Simulation summary

Compound & Space group & Theory & Result \\
\hline
SnOS & P4/nmm & LDA & conventional cell volume (Z = 2) 91.49 Å³ \\
GeAs₂ & Pa-3 & MACE-MPA-0 (machine-learned potential) & conventional cell volume (12 atoms) 259.0 Å³ \\
V₃FeCo₂C & Fd-3m & GGA-PBE & unit-cell volume (Z = 16) 1236 Å³ \\
MoP & P-6m2 & GGA-PBEsol & volume of the unit cell (2 atoms) 28.29 Å³ \\
Ca2(CN2)I2 & C2/m & r2SCAN+rVV10 & unit cell volume 354.6 Å³; number of atoms in the cell 14 \\
D022 HfAl₃ & I4/mmm & r²SCAN & unit cell volume 136.2 Å³; number of atoms in the cell 8 \\
Nb2CN & Imma & SevenNet-0 (machine-learned potential) & unit-cell volume (Z = 8) 360.4 Å³ \\
TiNb5 & P2/m & GGA-PBE & conventional cell volume (Z = 1) 107.8 Å³ \\
ZnMnS₂ & P-4m2 & HSE06 & unit cell volume (4 atoms) 84.20 Å³ \\
BaPtZn & P-6m2 & r²SCAN & unit cell volume (3 atoms) 78.28 Å³ \\
NaEuAu₂ & Cmcm & GGA-PBE & conventional cell volume (Z = 4) 405.4 Å³ \\
HfZrN₂ & P3m1 & MACE-MPA-0 (machine-learned potential) & cell volume 143.4 Å³; number of formula units Z 3 \\